{"compound": "Nb2CP", "space_group": "P63/mmc", "method": "PET-OMAD-S (machine-learned potential)", "conventional cell volume (8 atoms) [Å³]": 106.7}
{"compound": "Ag5Sn4", "space_group": "I4/mmm", "method": "PET-OMAD-S (machine-learned potential)", "volume of the conventional unit cell (Z = 2) [Å³]": 365.4}